First-principles data

With r2SCAN+rVV10, we obtain for C18H20Li2O12 (P-1) a cell volume (Z = 1) of 460.2 Å³ and a volume per atom of 8.850 Å³.
Calculations on Y2Co3Ge5 (Ibam) with r2SCAN yield a cell volume (Z = 4) of 644.0 Å³.
Calculations on WReCo2B2 (Pmn21) with r2SCAN yield a cell volume of 119.0 Å³ and a number of formula units Z of 2.
With LDA, we obtain for L12 ZnPt3 (Pm-3m) a cell volume of 56.73 Å³ and a number of atoms in the cell of 4.
With SevenNet-l3i5 (machine-learned potential), we obtain for Ti2N2O (I4/mmm) a cell volume (10 atoms) of 143.8 Å³.
Calculations on Mg2Hf7O16 (R-3) with PBEsol yield a cell volume (hexagonal axes) of 870.6 Å³ and a number of formula units Z of 3.
With r2SCAN+U, we obtain for RbMn6As7O24 (P21/m) a cell volume of 1002 Å³ and a number of formula units Z of 2.
Calculations on Cs2SnPbSb2 (Pm) with optB86b-vdW yield a cell volume (Z = 1) of 249.8 Å³.
Calculations on CuAlO2 (Pna21) with MACE-MPA-0 (machine-learned potential) yield a cell volume of 182.2 Å³ and a number of atoms in the cell of 16.
Calculations on Sn5SSe4 (R-3m) with PBEsol yield a cell volume (hexagonal axes) of 772.8 Å³ and a number of formula units Z of 3.
Calculations on RbCaSbCl6 (P312) with AM05 yield a cell volume of 314.8 Å³ and a number of formula units Z of 1.
Calculations on Ru3PtAl4 (Pmmm) with OFR2 yield a cell volume of 106.8 Å³, a number of atoms in the cell of 8 and a volume per atom of 13.36 Å³.
With r2SCAN, we obtain for Fe6GeSi (P4/mmm) a cell volume (8 atoms) of 93.12 Å³.
With PET-OMat-S (machine-learned potential), we obtain for cesium cobalt trichloride (P63/mmc) a cell volume (Z = 2) of 284.7 Å³.
Calculations on BaHfAsPO8 (Cm) with PBEsol yield a cell volume (24 atoms) of 365.5 Å³.
Calculations on CdMnO3 (R-3) with r2SCAN+U yield a cell volume (hexagonal axes, 30 atoms) of 338.4 Å³.